First-principles data

At the r²SCAN level, Pd2Cu5Ag2 in C2/m shows a Vzz at the Pd nucleus of -0.61 ×10²¹ V/m², an asymmetry parameter of the electric field gradient at Pd of 0.33, a Pd quadrupolar coupling constant CQ (absolute value) of 9.73 MHz, a max. NQR freq. (Pd) of 2.86 MHz, a Vzz at the Ag nucleus of -1.35 ×10²¹ V/m² and an asymmetry parameter of the electric field gradient at Ag of 0.83. At the r²SCAN level, Hf6Al2N in Fm-3m shows a Vzz at the Hf nucleus of -33.1 ×10²¹ V/m², an asymmetry parameter of the electric field gradient at Hf of 0.00, a Hf quadrupolar coupling constant CQ (absolute value) of 2699 MHz, a max. NQR freq. (Hf) of 578 MHz, a Vzz at the Al nucleus of 0.00 ×10²¹ V/m² and a Vzz at the N nucleus of 0.00 ×10²¹ V/m². At the r²SCAN level, HfNbPd in P4/nmm shows a Vzz at the Hf nucleus of -3.23 ×10²¹ V/m², an asymmetry parameter of the electric field gradient at Hf of 0.00, a Hf quadrupolar coupling constant CQ (absolute value) of 263 MHz, a max. NQR freq. (Hf) of 56.4 MHz, a Vzz at the Nb nucleus of 5.86 ×10²¹ V/m² and an asymmetry parameter of the electric field gradient at Nb of 0.00. According to r²SCAN, Sc4RuPd2In in R-3m has a Vzz at the Ru nucleus of 4.21 ×10²¹ V/m², an asymmetry parameter of the electric field gradient at Ru of 0.00, a Ru quadrupolar coupling constant CQ (absolute value) of 46.9 MHz, a max. NQR freq. (Ru) of 14.1 MHz, a Vzz at the Pd nucleus of -1.31 ×10²¹ V/m² and an asymmetry parameter of the electric field gradient at Pd of 0.00. According to r²SCAN, Co2Ta9Se6 in P-62m has a Vzz at the Co nucleus of 0.52 ×10²¹ V/m², an asymmetry parameter of the electric field gradient at Co of 0.00, a Co quadrupolar coupling constant CQ (absolute value) of 5.24 MHz and a max. NQR freq. (Co) of 1.12 MHz. At the r²SCAN level, Sr8In2Ga in C2/m shows a Vzz at the In nucleus of -7.93 ×10²¹ V/m², an asymmetry parameter of the electric field gradient at In of 0.71, an In quadrupolar coupling constant CQ (absolute value) of 148 MHz, a max. NQR freq. (In) of 23.6 MHz, a Vzz at the Ga nucleus of 2.79 ×10²¹ V/m² and an asymmetry parameter of the electric field gradient at Ga of 0.04. At the r²SCAN level, La2MoMnSi2C in Cm shows a Vzz at the Mo nucleus of -4.12 ×10²¹ V/m², an asymmetry parameter of the electric field gradient at Mo of 0.84, a Mo quadrupolar coupling constant CQ (absolute value) of 2.19 MHz, a max. NQR freq. (Mo) of 0.594 MHz, a Vzz at the Mn nucleus of 2.57 ×10²¹ V/m² and an asymmetry parameter of the electric field gradient at Mn of 0.92. At the r²SCAN level, CaAg2In2 in C2/m shows a Vzz at the Ca nucleus of 2.51 ×10²¹ V/m², an asymmetry parameter of the electric field gradient at Ca of 0.79, a Ca quadrupolar coupling constant CQ (absolute value) of 2.48 MHz, a max. NQR freq. (Ca) of 0.496 MHz, a Vzz at the Ag nucleus of 11.5 ×10²¹ V/m² and an asymmetry parameter of the electric field gradient at Ag of 0.08. According to r²SCAN, Ca2Ag4Zn3Ga in P-4m2 has a Vzz at the Ca nucleus of 1.11 ×10²¹ V/m², an asymmetry parameter of the electric field gradient at Ca of 0.23, a Ca quadrupolar coupling constant CQ (absolute value) of 1.09 MHz, a max. NQR freq. (Ca) of 0.233 MHz, a Vzz at the Ga nucleus of -4.56 ×10²¹ V/m² and an asymmetry parameter of the electric field gradient at Ga of 0.00. According to r²SCAN+U+rVV10, Cs2AgCuBr4Cl2 in I4/mmm has a Vzz at the Cu nucleus of -6.89 ×10²¹ V/m², an asymmetry parameter of the electric field gradient at Cu of 0.00, a Cu quadrupolar coupling constant CQ (absolute value) of 36.7 MHz, a max. NQR freq. (Cu) of 18.3 MHz, a Vzz at the Br nucleus of 49.1 ×10²¹ V/m² and an asymmetry parameter of the electric field gradient at Br of 0.06. At the r²SCAN+rVV10 level, Ba4MnSb4 in P42/nmc shows a Vzz at the Ba nucleus of 3.68 ×10²¹ V/m², an asymmetry parameter of the electric field gradient at Ba of 0.07, a Ba quadrupolar coupling constant CQ (absolute value) of 21.0 MHz, a max. NQR freq. (Ba) of 10.5 MHz, a Vzz at the Mn nucleus of 1.56 ×10²¹ V/m² and an asymmetry parameter of the electric field gradient at Mn of 0.00. At the r²SCAN+rVV10 level, K4RaCl6 in Cmcm shows a Vzz at the Ra nucleus of -15.1 ×10²¹ V/m² and an asymmetry parameter of the electric field gradient at Ra of 0.69. According to r²SCAN, CaMnPtGe2 in I-4m2 has a Vzz at the Ca nucleus of -0.51 ×10²¹ V/m², an asymmetry parameter of the electric field gradient at Ca of 0.19, a Ca quadrupolar coupling constant CQ (absolute value) of 0.506 MHz, a max. NQR freq. (Ca) of 0.108 MHz and an asymmetry parameter of the electric field gradient at Mn of 0.99. According to r²SCAN, La2Pd6As in C2/m has a Vzz at the La nucleus of 1.76 ×10²¹ V/m², an asymmetry parameter of the electric field gradient at La of 0.14, a La quadrupolar coupling constant CQ (absolute value) of 8.76 MHz, a max. NQR freq. (La) of 1.87 MHz, a Vzz at the As nucleus of 2.58 ×10²¹ V/m² and an asymmetry parameter of the electric field gradient at As of 0.23. According to r²SCAN, NaLaP2O7 in Pnma has a Vzz at the Na nucleus of -0.72 ×10²¹ V/m², an asymmetry parameter of the electric field gradient at Na of 0.23, a Na quadrupolar coupling constant CQ (absolute value) of 1.80 MHz, a max. NQR freq. (Na) of 0.910 MHz, a Vzz at the La nucleus of -9.68 ×10²¹ V/m² and an asymmetry parameter of the electric field gradient at La of 0.01. At the r²SCAN level, AlIrO4 in Cmmm shows a Vzz at the Al nucleus of 1.04 ×10²¹ V/m², an asymmetry parameter of the electric field gradient at Al of 0.80, an Al quadrupolar coupling constant CQ (absolute value) of 3.70 MHz and a max. NQR freq. (Al) of 1.01 MHz. According to r²SCAN, CsP2AtO8 in C2/m has a Vzz at the At nucleus of -29.5 ×10²¹ V/m² and an asymmetry parameter of the electric field gradient at At of 0.23. According to r²SCAN, RbAu4In2 in I4/mcm has a Vzz at the Rb nucleus of 9.07 ×10²¹ V/m², an asymmetry parameter of the electric field gradient at Rb of 0.00, a Rb quadrupolar coupling constant CQ (absolute value) of 29.3 MHz, a max. NQR freq. (Rb) of 14.6 MHz, a Vzz at the In nucleus of -14.1 ×10²¹ V/m² and an asymmetry parameter of the electric field gradient at In of 0.42. At the r²SCAN level, KErO2 in R-3m shows a Vzz at the K nucleus of -4.45 ×10²¹ V/m², an asymmetry parameter of the electric field gradient at K of 0.00, a K quadrupolar coupling constant CQ (absolute value) of 6.49 MHz and a max. NQR freq. (K) of 3.25 MHz. According to r²SCAN+rVV10, Rb4AgAuBi2 in C2/m has a Vzz at the Bi nucleus of -29.9 ×10²¹ V/m², an asymmetry parameter of the electric field gradient at Bi of 0.86, a Bi quadrupolar coupling constant CQ (absolute value) of 305 MHz and a max. NQR freq. (Bi) of 47.6 MHz. At the r²SCAN level, Hf2Al in I4/mcm shows a Vzz at the Hf nucleus of 11.5 ×10²¹ V/m², an asymmetry parameter of the electric field gradient at Hf of 0.74, a Hf quadrupolar coupling constant CQ (absolute value) of 938 MHz, a max. NQR freq. (Hf) of 189 MHz, a Vzz at the Al nucleus of 1.40 ×10²¹ V/m² and an asymmetry parameter of the electric field gradient at Al of 0.00. According to r²SCAN, CePaN2Te in I4mm has a Vzz at the N nucleus of 1.10 ×10²¹ V/m², an asymmetry parameter of the electric field gradient at N of 0.80, a N quadrupolar coupling constant CQ (absolute value) of 0.544 MHz, a max. NQR freq. (N) of 0.517 MHz, a Vzz at the Te nucleus of 0.44 ×10²¹ V/m² and an asymmetry parameter of the electric field gradient at Te of 0.42. At the r²SCAN+rVV10 level, BaPtS2 in Cmcm shows a Vzz at the Ba nucleus of -13.2 ×10²¹ V/m², an asymmetry parameter of the electric field gradient at Ba of 0.75, a Ba quadrupolar coupling constant CQ (absolute value) of 75.1 MHz, a max. NQR freq. (Ba) of 40.9 MHz, a Vzz at the S nucleus of -13.6 ×10²¹ V/m² and an asymmetry parameter of the electric field gradient at S of 0.11. At the r²SCAN level, La2MgAu4Ge3 in P-4m2 shows a Vzz at the La nucleus of -6.25 ×10²¹ V/m², an asymmetry parameter of the electric field gradient at La of 0.96, a La quadrupolar coupling constant CQ (absolute value) of 31.1 MHz, a max. NQR freq. (La) of 6.01 MHz, a Vzz at the Mg nucleus of -0.83 ×10²¹ V/m² and an asymmetry parameter of the electric field gradient at Mg of 0.00. At the r²SCAN+rVV10 level, C14H15ClO2S in P-1 shows a Vzz at the S nucleus of -19.0 ×10²¹ V/m², an asymmetry parameter of the electric field gradient at S of 0.26, a S quadrupolar coupling constant CQ (absolute value) of 32.0 MHz, a max. NQR freq. (S) of 16.2 MHz, a Vzz at the Cl nucleus of 34.6 ×10²¹ V/m² and an asymmetry parameter of the electric field gradient at Cl of 0.08. According to r²SCAN, Sc6C2NS2 in C2/m has a Vzz at the C nucleus of 0.34 ×10²¹ V/m², an asymmetry parameter of the electric field gradient at C of 0.25, a Vzz at the N nucleus of 0.40 ×10²¹ V/m², an asymmetry parameter of the electric field gradient at N of 0.30, a N quadrupolar coupling constant CQ (absolute value) of 0.197 MHz and a max. NQR freq. (N) of 0.162 MHz. According to r²SCAN, EuIn4 in C2/m has a Vzz at the Eu nucleus of 4.15 ×10²¹ V/m², an asymmetry parameter of the electric field gradient at Eu of 0.56, a Eu quadrupolar coupling constant CQ (absolute value) of 90.6 MHz and a max. NQR freq. (Eu) of 25.8 MHz. According to r²SCAN, ZrSn(PO4)2 in C2/m has a Vzz at the Zr nucleus of -8.46 ×10²¹ V/m², an asymmetry parameter of the electric field gradient at Zr of 0.25, a Zr quadrupolar coupling constant CQ (absolute value) of 36.0 MHz, a max. NQR freq. (Zr) of 10.7 MHz, a Vzz at the Sn nucleus of -9.78 ×10²¹ V/m² and an asymmetry parameter of the electric field gradient at Sn of 0.50. At the r²SCAN level, La5ZnSn2 in I4/mcm shows a Vzz at the Zn nucleus of 2.91 ×10²¹ V/m², an asymmetry parameter of the electric field gradient at Zn of 0.00, a Zn quadrupolar coupling constant CQ (absolute value) of 8.58 MHz, a max. NQR freq. (Zn) of 2.58 MHz, a Vzz at the Sn nucleus of 10.0 ×10²¹ V/m² and an asymmetry parameter of the electric field gradient at Sn of 0.99. According to r²SCAN, Sc2MgNb in Cmmm has a Vzz at the Sc nucleus of -1.90 ×10²¹ V/m², an asymmetry parameter of the electric field gradient at Sc of 0.91, a Sc quadrupolar coupling constant CQ (absolute value) of 10.1 MHz, a max. NQR freq. (Sc) of 1.98 MHz, a Vzz at the Mg nucleus of -1.49 ×10²¹ V/m² and an asymmetry parameter of the electric field gradient at Mg of 0.41. At the r²SCAN level, SrAl2 in P4/nmm shows a Vzz at the Sr nucleus of 0.37 ×10²¹ V/m², an asymmetry parameter of the electric field gradient at Sr of 0.00, a Sr quadrupolar coupling constant CQ (absolute value) of 2.73 MHz and a max. NQR freq. (Sr) of 0.455 MHz. At the r²SCAN level, AgZn2MnSe4 in I-42m shows a Vzz at the Mn nucleus of -2.68 ×10²¹ V/m², an asymmetry parameter of the electric field gradient at Mn of 0.00, a Mn quadrupolar coupling constant CQ (absolute value) of 21.4 MHz, a max. NQR freq. (Mn) of 6.41 MHz, a Vzz at the Se nucleus of -2.24 ×10²¹ V/m² and an asymmetry parameter of the electric field gradient at Se of 0.36.